Computed values

According to r²SCAN, Co$_2$GeZn (P4/mmm, #123) has a closest Co–Ge contact distance of 2.47 Å and a closest Co–Zn contact distance of 2.47 Å.

According to HSE06, Ag$_2$AuTi (I4/mmm, #139) (remark: doubtful: it relaxed to a cell whose proportions differ from the given one's by over 8%) has a lowest q = 0 optical phonon frequency ν$_{opt}$ (minus sign if imaginary) of 87.69 cm^-1.